DFT results

We ran r²SCAN on BeW2B (space group Amm2) and found that its energy above the convex hull is 0.0 meV per atom, its atomisation energy per atom is 6.86 eV per atom, its DOS at EF is 0.37 per eV per atom, its unrenormalized Sommerfeld coefficient γ0 is 3.48 mJ/(mol K²), its ρ is 14.9 g/cm³ and its ΔEf with SOC is -0.362 eV per atom.
When Ru4FeZr5 (space group P4/mmm) is calculated with r²SCAN, the energy above the convex hull is 22 meV per atom, the atomisation energy per atom is 6.41 eV per atom, the DOS at EF is 0.28 per eV per atom, the unrenormalized Sommerfeld coefficient γ0 is 6.7 mJ/(mol K²) and the ρ is 8.89 g/cm³.
When Cu5PtMg6 (space group Cmmm) is calculated with r²SCAN, the energy above the convex hull is 75 meV per atom, the atomisation energy per atom is 3.16 eV per atom, the DOS at EF is 0.30 per eV per atom, the unrenormalized Sommerfeld coefficient γ0 is 8.4 mJ/(mol K²), the ρ is 5.98 g/cm³ and the ΔEf with SOC is -0.206 eV per atom.
We ran r²SCAN on In5MgS8 (space group F-43m) and found that its energy above the convex hull is 39 meV per atom, its atomisation energy per atom is 3.53 eV per atom, its DOS at EF is 0.20 per eV per atom, its unrenormalized Sommerfeld coefficient γ0 is 6.6 mJ/(mol K²) and its ρ is 4.37 g/cm³.
We ran r²SCAN on In4CuLa5 (space group P4/mmm) and found that its energy above the convex hull is 38 meV per atom, its atomisation energy per atom is 3.84 eV per atom, its DOS at EF is 0.77 per eV per atom, its unrenormalized Sommerfeld coefficient γ0 is 18.1 mJ/(mol K²) and its ρ is 6.85 g/cm³.
We ran r²SCAN on Hf2RuAu3 (space group P4mm) and found that its energy above the convex hull is 56 meV per atom, its atomisation energy per atom is 5.45 eV per atom, its DOS at EF is 0.20 per eV per atom, its unrenormalized Sommerfeld coefficient γ0 is 2.88 mJ/(mol K²), its ρ is 16.35 g/cm³ and its ΔEf with SOC is -0.597 eV per atom.
We ran r²SCAN on RhMoTi3 (space group Cmcm) and found that its energy above the convex hull is 6 meV per atom, its atomisation energy per atom is 5.47 eV per atom, its DOS at EF is 0.72 per eV per atom, its unrenormalized Sommerfeld coefficient γ0 is 8.50 mJ/(mol K²) and its ρ is 7.34 g/cm³.
We ran r2SCAN+U on Ni2F5 (space group C2/m) and found that its energy above the convex hull is 99 meV per atom, its DOS at EF is 0.15 per eV per atom, its unrenormalized Sommerfeld coefficient γ0 is 2.52 mJ/(mol K²) and its ρ is 4.43 g/cm³.
We ran r²SCAN on Ru4NbHf3 (space group Pmmm) and found that its energy above the convex hull is 28 meV per atom, its atomisation energy per atom is 7.04 eV per atom, its DOS at EF is 0.47 per eV per atom, its unrenormalized Sommerfeld coefficient γ0 is 8.80 mJ/(mol K²), its ρ is 12.95 g/cm³ and its ΔEf with SOC is -0.706 eV per atom.
When Ti3VMo4 (space group Immm) is calculated with r²SCAN, the energy above the convex hull is 57 meV per atom, the atomisation energy per atom is 5.22 eV per atom, the DOS at EF is 1.16 per eV per atom, the unrenormalized Sommerfeld coefficient γ0 is 21.76 mJ/(mol K²) and the ρ is 7.77 g/cm³.
When TaEu3O6 ((NH4)3FeF6 type, Fm-3m) is measured, the density is 8.45 g/cm³ (powder). When TaEu3O6 (space group R-3) is calculated with r²SCAN, the energy above the convex hull is 0.0 meV per atom, the atomisation energy per atom is 6.48 eV per atom, the DOS at EF is 1.15 per eV per atom, the unrenormalized Sommerfeld coefficient γ0 is 27.1 mJ/(mol K²), the ρ is 7.85 g/cm³ and the ΔEf with SOC is -3.338 eV per atom.
Measurements on Fe3Al (Fm-3m) find a density of 6.7 g/cm³. We ran r²SCAN on triiron aluminide (Fe3Al) (space group Pm-3n) and found that its energy above the convex hull is 81 meV per atom, its atomisation energy per atom is 4.50 eV per atom, its DOS at EF is 0.50 per eV per atom, its unrenormalized Sommerfeld coefficient γ0 is 4.76 mJ/(mol K²) and its ρ is 6.57 g/cm³.
When PdRu2Sc8 (space group Imm2) is calculated with r²SCAN, the energy above the convex hull is 30 meV per atom, the atomisation energy per atom is 4.88 eV per atom, the DOS at EF is 1.09 per eV per atom, the unrenormalized Sommerfeld coefficient γ0 is 28.2 mJ/(mol K²) and the ρ is 4.96 g/cm³.
When Sn3Pd2RhY3 (space group P-62m) is calculated with r²SCAN, the energy above the convex hull is 0.0 meV per atom, the atomisation energy per atom is 4.97 eV per atom, the DOS at EF is 0.38 per eV per atom, the unrenormalized Sommerfeld coefficient γ0 is 8.10 mJ/(mol K²), the ρ is 8.09 g/cm³ and the ΔEf with SOC is -0.995 eV per atom.
We ran r²SCAN on SnZn2Mg5 (space group I4/mcm) and found that its energy above the convex hull is 74 meV per atom, its atomisation energy per atom is 1.93 eV per atom, its DOS at EF is 0.37 per eV per atom, its unrenormalized Sommerfeld coefficient γ0 is 7.04 mJ/(mol K²), its ρ is 3.69 g/cm³ and its ΔEf with SOC is -0.086 eV per atom.
When Zn5Ni6Mn (space group Cmmm) is calculated with r²SCAN, the energy above the convex hull is 14 meV per atom, the atomisation energy per atom is 3.46 eV per atom, the DOS at EF is 0.28 per eV per atom, the unrenormalized Sommerfeld coefficient γ0 is 8.0 mJ/(mol K²) and the ρ is 8.71 g/cm³.